Task: estimate the r2SCAN with HSE06 band edges result for a Ga-site vacancy in Ca<sub>5</sub>Ga<sub>6</sub>O<sub>14</sub> in Cmc2<sub>1</sub> (8b (0.24 0.1 0.27), allowed μ<sub>i</sub> giving the lowest defect E<sub>form</sub>).
Answer: charge-state +3 formation energy (E<sub>F</sub> at the VB maximum) 2.38 eV, charge-state +2 formation energy (E<sub>F</sub> at the VB maximum) 2.58 eV, charge-state +1 formation energy (E<sub>F</sub> at the VB maximum) 3.73 eV, charge-state 0 formation energy (E<sub>F</sub> at the VB maximum) 5.05 eV, charge-state -1 formation energy (E<sub>F</sub> at the VB maximum) 6.82 eV and charge-state -2 formation energy (E<sub>F</sub> at the VB maximum) 9.20 eV

Q: What does r2SCAN with HSE06 band edges give for a P interstitial in CaCuP in P6<sub>3</sub>/mmc (defect formation energy minimized over growth conditions) (remark: further charges may be stable)?
A: The charge-state 0 formation energy (E<sub>F</sub> at the VB maximum) is 1.32 eV, the charge-state -1 formation energy (E<sub>F</sub> at the VB maximum) is 1.33 eV, the charge-state -2 formation energy (E<sub>F</sub> at the VB maximum) is 1.95 eV and the charge-state -3 formation energy (E<sub>F</sub> at the VB maximum) is 2.73 eV.

Task: estimate the r2SCAN with HSE06 band edges result for antisite Cu on the Sc sublattice in hexagonal delafossite copper scandium oxide (defect formation energy minimized over growth conditions).
Answer: charge-state -1 formation energy (E<sub>F</sub> at the VB maximum) 1.88 eV, charge-state -2 formation energy (E<sub>F</sub> at the VB maximum) 4.13 eV and charge-state -4 formation energy (E<sub>F</sub> at the VB maximum) 10.44 eV

Task: estimate the r2SCAN with HSE06 band edges result for Sn substituting for Sb in Pa<sub>3</sub>Rh<sub>3</sub>Sb<sub>4</sub> in I-43d (defect formation energy minimized over growth conditions).
Answer: charge-state 0 formation energy (E<sub>F</sub> at the VB maximum) 0.44 eV and charge-state -1 formation energy (E<sub>F</sub> at the VB maximum) 0.45 eV

Q: What does r2SCAN with HSE06 band edges give for Tm substituting for Y in YSc<sub>3</sub>O<sub>6</sub> in Ia-3 (defect formation energy minimized over growth conditions)?
A: The charge-state 0 formation energy (E<sub>F</sub> at the VB maximum) is -0.05 eV.

Task: estimate the r2SCAN with HSE06 band edges result for Cl substituting for O in Cu<sub>2</sub>MgO<sub>4</sub> in I4<sub>1</sub>/a (in equilibrium with the competing phases the host would decompose into) (remark: further charges may be stable).
Answer: charge-state +1 formation energy (E<sub>F</sub> at the VB maximum) 1.79 eV and charge-state 0 formation energy (E<sub>F</sub> at the VB maximum) 3.79 eV

Q: What does r2SCAN+rVV10 with HSE06 band edges give for a S-site vacancy in Rb<sub>3</sub>Pr<sub>3</sub>P<sub>4</sub>S<sub>16</sub> in P-1 (most favourable growth environment for this defect, position 2i, (x, y, z) = (0.27, 0.08, 0.7)) (remark: further charges may be stable)?
A: The charge-state +2 formation energy (E<sub>F</sub> at the VB maximum) is -0.36 eV, the charge-state +1 formation energy (E<sub>F</sub> at the VB maximum) is 0.02 eV and the charge-state 0 formation energy (E<sub>F</sub> at the VB maximum) is 0.90 eV.

Task: estimate the r2SCAN with HSE06 band edges result for Tm substituting for Al in B1 aluminium nitride (defect formation energy minimized over growth conditions).
Answer: charge-state 0 formation energy (E<sub>F</sub> at the VB maximum) 2.84 eV, charge-state -1 formation energy (E<sub>F</sub> at the VB maximum) 8.67 eV, charge-state -2 formation energy (E<sub>F</sub> at the VB maximum) 14.98 eV and charge-state -3 formation energy (E<sub>F</sub> at the VB maximum) 21.47 eV

Task: estimate the r2SCAN with HSE06 band edges result for N substituting for As in wurtzite gallium monoarsenide (defect formation energy minimized over growth conditions).
Answer: charge-state 0 formation energy (E<sub>F</sub> at the VB maximum) 1.65 eV, charge-state -1 formation energy (E<sub>F</sub> at the VB maximum) 3.40 eV and charge-state -2 formation energy (E<sub>F</sub> at the VB maximum) 5.16 eV

Task: estimate the r2SCAN with HSE06 band edges result for K substituting for Ba in BaSi<sub>6</sub>ON<sub>8</sub> in Imm2 (defect formation energy minimized over growth conditions) (remark: further charges may be stable).
Answer: charge-state 0 formation energy (E<sub>F</sub> at the VB maximum) 1.88 eV and charge-state -1 formation energy (E<sub>F</sub> at the VB maximum) 2.96 eV

Q: What does r2SCAN with HSE06 band edges give for Li substituting for Be in Ag<sub>2</sub>BeSnS<sub>4</sub> in I-4 (defect formation energy minimized over growth conditions)?
A: The charge-state +1 formation energy (E<sub>F</sub> at the VB maximum) is 1.04 eV, the charge-state 0 formation energy (E<sub>F</sub> at the VB maximum) is 1.16 eV and the charge-state -1 formation energy (E<sub>F</sub> at the VB maximum) is 1.32 eV.

Q: What does r2SCAN with HSE06 band edges give for Li substituting for Zn in ZnAl<sub>10</sub>O<sub>16</sub> in R3m (defect formation energy minimized over growth conditions) (remark: further charges may be stable)?
A: The charge-state +1 formation energy (E<sub>F</sub> at the VB maximum) is 2.25 eV, the charge-state 0 formation energy (E<sub>F</sub> at the VB maximum) is 1.79 eV and the charge-state -1 formation energy (E<sub>F</sub> at the VB maximum) is 3.21 eV.

Task: estimate the r2SCAN+rVV10 with HSE06 band edges result for H at an interstitial site in ordered WSe<sub>0.5</sub>S<sub>1.5</sub> in Pm (defect formation energy minimized over growth conditions).
Answer: charge-state +1 formation energy (E<sub>F</sub> at the VB maximum) 1.30 eV, charge-state 0 formation energy (E<sub>F</sub> at the VB maximum) 2.35 eV and charge-state -1 formation energy (E<sub>F</sub> at the VB maximum) 3.64 eV

Task: estimate the r2SCAN+rVV10 with HSE06 band edges result for antisite S on the Se sublattice in ordered GeSe<sub>0.5</sub>S<sub>0.5</sub> in P2<sub>1</sub>/m (defect formation energy minimized over growth conditions) (remark: Its formation energy is below zero at every Fermi level, so either the crystal takes up this defect in bulk, or a competing phase that would limit it isn't listed).
Answer: charge-state 0 formation energy (E<sub>F</sub> at the VB maximum) -0.11 eV and charge-state -2 formation energy (E<sub>F</sub> at the VB maximum) 3.09 eV

Task: estimate the r2SCAN with HSE06 band edges result for a N-site vacancy in cubic trihafnium tetranitride in I-43d (in equilibrium with the competing phases the host would decompose into) (remark: further charges may be stable).
Answer: charge-state +2 formation energy (E<sub>F</sub> at the VB maximum) 0.64 eV, charge-state +1 formation energy (E<sub>F</sub> at the VB maximum) 1.53 eV and charge-state 0 formation energy (E<sub>F</sub> at the VB maximum) 3.47 eV

Task: estimate the r2SCAN+rVV10 with HSE06 band edges result for Al vacancy in InAl2Sb3 in Cc (site 4a at 0.0 0.25 0.5, in the growth that favours it most).
Answer: charge-state +1 formation energy (E<sub>F</sub> at the VB maximum) 1.72 eV, charge-state 0 formation energy (E<sub>F</sub> at the VB maximum) 2.37 eV, charge-state -2 formation energy (E<sub>F</sub> at the VB maximum) 3.40 eV and charge-state -3 formation energy (E<sub>F</sub> at the VB maximum) 4.14 eV

Q: What does r2SCAN+rVV10 with HSE06 band edges give for S substituting for O in β-plumbous oxide (defect formation energy minimized over growth conditions) (remark: further charges may be stable)?
A: The charge-state +4 formation energy (E<sub>F</sub> at the VB maximum) is -1.59 eV, the charge-state +3 formation energy (E<sub>F</sub> at the VB maximum) is -0.99 eV, the charge-state +2 formation energy (E<sub>F</sub> at the VB maximum) is -0.69 eV, the charge-state 0 formation energy (E<sub>F</sub> at the VB maximum) is 1.06 eV and the charge-state -2 formation energy (E<sub>F</sub> at the VB maximum) is 7.93 eV.

Task: estimate the r2SCAN+rVV10 with HSE06 band edges result for Mn substituting for Mg in ordered MgTe<sub>0.5</sub>Se<sub>0.5</sub> in I-42d (defect formation energy minimized over growth conditions) (remark: further charges may be stable).
Answer: charge-state -1 formation energy (E<sub>F</sub> at the VB maximum) 3.90 eV

Task: estimate the r2SCAN with HSE06 band edges result for N on O's site in Y2MoO3(SeO3)3 in P-1 (site 2i at 0.08 0.6 0.38, in the growth that favours it most).
Answer: charge-state +1 formation energy (E<sub>F</sub> at the VB maximum) 2.84 eV, charge-state 0 formation energy (E<sub>F</sub> at the VB maximum) 4.27 eV and charge-state -1 formation energy (E<sub>F</sub> at the VB maximum) 6.21 eV

Q: What does r2SCAN with HSE06 band edges give for As substituting for Sn in rutile tin(IV) oxide in P4<sub>2</sub>/mnm (defect formation energy minimized over growth conditions)?
A: The charge-state +1 formation energy (E<sub>F</sub> at the VB maximum) is -1.77 eV and the charge-state 0 formation energy (E<sub>F</sub> at the VB maximum) is 1.05 eV.

Task: estimate the r2SCAN with HSE06 band edges result for an O interstitial in ferroelectric orthorhombic hafnium(IV) oxide (defect formation energy minimized over growth conditions).
Answer: charge-state +2 formation energy (E<sub>F</sub> at the VB maximum) 1.32 eV, charge-state +1 formation energy (E<sub>F</sub> at the VB maximum) 2.05 eV, charge-state 0 formation energy (E<sub>F</sub> at the VB maximum) 2.83 eV and charge-state -2 formation energy (E<sub>F</sub> at the VB maximum) 7.24 eV

Task: estimate the r2SCAN with HSE06 band edges result for an O interstitial in gurimite (barium orthovanadate) (defect formation energy minimized over growth conditions).
Answer: charge-state +2 formation energy (E<sub>F</sub> at the VB maximum) 0.38 eV, charge-state +1 formation energy (E<sub>F</sub> at the VB maximum) 0.83 eV, charge-state 0 formation energy (E<sub>F</sub> at the VB maximum) 1.93 eV, charge-state -1 formation energy (E<sub>F</sub> at the VB maximum) 5.12 eV and charge-state -2 formation energy (E<sub>F</sub> at the VB maximum) 8.42 eV

Task: estimate the r2SCAN with HSE06 band edges result for Mo on Mg's site in MgMoN2 in P63/mmc (in the growth that favours it most) (remark: further charges may be stable).
Answer: charge-state +2 formation energy (E<sub>F</sub> at the VB maximum) 1.77 eV and charge-state +1 formation energy (E<sub>F</sub> at the VB maximum) 1.56 eV

Q: What does r2SCAN+rVV10 with HSE06 band edges give for a Cd-site vacancy in Cu<sub>2</sub>CdGeTe<sub>3</sub>S in Cm (defect formation energy minimized over growth conditions)?
A: The charge-state 0 formation energy (E<sub>F</sub> at the VB maximum) is 1.21 eV, the charge-state -1 formation energy (E<sub>F</sub> at the VB maximum) is 1.24 eV and the charge-state -2 formation energy (E<sub>F</sub> at the VB maximum) is 1.35 eV.

Task: estimate the r2SCAN with HSE06 band edges result for Si on Al's site in Cu2InAlSe4 in I-42m (in the growth that favours it most).
Answer: charge-state +1 formation energy (E<sub>F</sub> at the VB maximum) -0.22 eV and charge-state 0 formation energy (E<sub>F</sub> at the VB maximum) 0.94 eV

Task: estimate the r2SCAN with HSE06 band edges result for antisite O on the F sublattice in Ba<sub>2</sub>ScO<sub>3</sub>F in I4mm (defect formation energy minimized over growth conditions) (remark: further charges may be stable).
Answer: charge-state 0 formation energy (E<sub>F</sub> at the VB maximum) 0.43 eV and charge-state -1 formation energy (E<sub>F</sub> at the VB maximum) 1.40 eV

Task: estimate the r2SCAN with HSE06 band edges result for an O interstitial in gahnite (zinc aluminate) (defect formation energy minimized over growth conditions).
Answer: charge-state +1 formation energy (E<sub>F</sub> at the VB maximum) 2.88 eV, charge-state 0 formation energy (E<sub>F</sub> at the VB maximum) 3.92 eV, charge-state -1 formation energy (E<sub>F</sub> at the VB maximum) 7.79 eV and charge-state -2 formation energy (E<sub>F</sub> at the VB maximum) 12.31 eV

Q: What does r2SCAN+rVV10 with HSE06 band edges give for antisite Te on the Se sublattice in ordered W<sub>0.5</sub>Mo<sub>0.5</sub>TeSe in P-6m2 (defect formation energy minimized over growth conditions)?
A: The charge-state 0 formation energy (E<sub>F</sub> at the VB maximum) is -0.04 eV.

Task: estimate the r2SCAN with HSE06 band edges result for Be substituting for B in B<sub>2</sub>AsP in P-4m2 (defect formation energy minimized over growth conditions).
Answer: charge-state 0 formation energy (E<sub>F</sub> at the VB maximum) 1.70 eV and charge-state -1 formation energy (E<sub>F</sub> at the VB maximum) 1.76 eV

Q: What does r2SCAN with HSE06 band edges give for Ge on As's site in AgPbAsS3 in P21/c (in the growth that favours it most) (remark: further charges may be stable)?
A: The charge-state +1 formation energy (E<sub>F</sub> at the VB maximum) is 0.63 eV, the charge-state 0 formation energy (E<sub>F</sub> at the VB maximum) is 1.26 eV and the charge-state -1 formation energy (E<sub>F</sub> at the VB maximum) is 1.79 eV.

Task: estimate the r2SCAN with HSE06 band edges result for an O-site vacancy in β-tungstia in Pbcn (defect on 8d at 0.22, 0.49, 0.01, under the growth conditions where it forms most easily) (remark: further charges may be stable).
Answer: charge-state +2 formation energy (E<sub>F</sub> at the VB maximum) -4.25 eV, charge-state +1 formation energy (E<sub>F</sub> at the VB maximum) -1.39 eV and charge-state 0 formation energy (E<sub>F</sub> at the VB maximum) 1.49 eV

Task: estimate the r2SCAN+rVV10 with HSE06 band edges result for a Sc-site vacancy in SrAuScTe<sub>3</sub> in P2<sub>1</sub>/m (defect formation energy minimized over growth conditions).
Answer: charge-state +1 formation energy (E<sub>F</sub> at the VB maximum) 2.44 eV, charge-state 0 formation energy (E<sub>F</sub> at the VB maximum) 2.12 eV, charge-state -1 formation energy (E<sub>F</sub> at the VB maximum) 2.13 eV, charge-state -2 formation energy (E<sub>F</sub> at the VB maximum) 2.17 eV and charge-state -3 formation energy (E<sub>F</sub> at the VB maximum) 2.27 eV